| crystal | space group | method | remark | energy relative to the Imm2 ordering [meV/atom] |
|---|---|---|---|---|
| CdPb2S2Se | C2/m, #12 | SOGGA | doubtful: it includes the strain energy of another functional's geometry | -1.803 |